SSn7Te6 (#166) | GGA-PBEsol | volume of the conventional unit cell (hexagonal axes, Z = 3): 1255 Å³
YCoIn (C2/m) | PET-OMat-S (machine-learned potential) | volume of the conventional unit cell (12 atoms): 251.7 Å³
hexagonal B2V | r²SCAN | volume of the conventional unit cell (Z = 1): 23.34 Å³
F6Na2Ti (#189) | BLYP | volume of the conventional unit cell: 101.6 Å³ | number of formula units Z: 1 | volume per atom: 11.28 Å³
Ba2BiH (P4/nmm) | r2SCAN+rVV10 | volume of the conventional unit cell: 261.4 Å³ | number of formula units Z: 2
BaCaS8W2 (#82) | r2SCAN+D3(BJ) | volume of the conventional unit cell (24 atoms): 623.9 Å³ | volume per atom: 26.00 Å³
Ti2Pd3Au4 (C2/m) | PET-MAD-S 1.6 (machine-learned potential) | volume of the conventional unit cell (Z = 2): 287.9 Å³
MoS3SeTe2W2 (#8) | HSE06+D3 | volume of the conventional unit cell: 370.0 Å³ | number of formula units Z: 2 | volume per atom: 20.56 Å³
Bi2Cs2K2Zn (#166) | DFT-LDA | volume of the conventional unit cell (hexagonal axes): 927.6 Å³ | number of atoms in the cell: 21 | volume per atom: 44.17 Å³
half-Heusler RhSbZr | vdW-DF3-opt1 | volume of the conventional unit cell (Z = 4): 247.2 Å³
F7K3Ti (#166) | r²SCAN | volume of the conventional unit cell (hexagonal axes, 33 atoms): 560.7 Å³
Y3Mg3PtGa2 (P-62m) | r²SCAN | volume of the conventional unit cell: 199.1 Å³ | number of formula units Z: 1 | volume per atom: 22.12 Å³
BaO6RhSe (#149) | r²SCAN | volume of the conventional unit cell (9 atoms): 129.0 Å³ | volume per atom: 14.33 Å³
HfZrO4 (P-4m2) | SevenNet-0 (machine-learned potential) | volume of the conventional unit cell (6 atoms): 68.97 Å³
RhSi2Th (#63) | GGA-PBEsol | volume of the conventional unit cell: 291.4 Å³ | number of formula units Z: 4
Li2PtTe (#194) | r2SCAN+rVV10 | volume of the conventional unit cell (Z = 2): 147.5 Å³ | volume per atom: 18.44 Å³